First-principles data

tetragonal Al2CoFeMn2Ni2 [P-4m2, No. 115]; GGA-PBEsol (remark: another spin order may be lower); magnetic moment: 8.93 μB/formula unit
cubic intermetallic FePt [Pm-3m, No. 221]; SCAN (remark: not the ground state); magnetic moment: 3.66 μB/formula unit
cubic scandium titanium iridium nitride Sc6Ti20IrN27 [Fm-3m, No. 225]; r²SCAN; magnetic moment: 0.00 μB/formula unit
tetragonal intermetallic CrNiPt14 [P4/mmm, No. 123]; r²SCAN; magnetic moment: 0.00 μB/formula unit